Calculated properties

We ran DFT-PBEsol on SrRh2P2 (P3_221) and found that its lowest optical phonon frequency at Γ (imaginary shown as negative) is 107.0 cm^-1.

We ran DFT-PBEsol on AgCuPS4 (I-4) (-3% biaxial strain in the (001) plane) and found that its lowest optical phonon frequency at Γ (imaginary shown as negative) is 56.68 cm^-1.